{"formula": "orthorhombic bismuth(III) selenide", "sg": "Pnma", "xc": "an optimally tuned hybrid (PBE-based)", "tuned amount of Fock exchange in the short range [%]": 22.1, "spread of the Wannier function used for tuning [Å²]": 3.68}